{"compound": "NiPtCu6", "space_group": "Fm-3m", "method": "EAM (force field)", "unit cell volume (32 atoms) [Å³]": 370.0}
{"compound": "La12CoAuIn4", "space_group": "P-62m", "method": "r2SCAN+rVV10", "unit cell volume [Å³]": 554.9, "number of formula units Z": 1}
{"compound": "C4H4N6S5", "space_group": "P2_1/c", "method": "rVV10", "unit cell volume [Å³]": 958.1, "number of atoms in the cell": 76}
{"compound": "bcc V", "method": "PBE0", "unit cell volume [Å³]": 26.50, "number of atoms in the cell": 2}